Computed values

monoclinic Zr₃NbSi₄ in Pm by HSE → unit-cell volume (Z = 1) 134.8 Å³
orthorhombic Ag₇In in Pmmm by PET-OMAD-S (machine-learned potential) → unit cell volume (Z = 1) 137.8 Å³